{"compound": "LiMg4Os2H13", "space_group": "P63/mmc", "system": "self-localized electron", "method": "DFT (r2SCAN)", "remark": "no self-trapped carrier was found", "self-trapping energy [eV]": 0.00}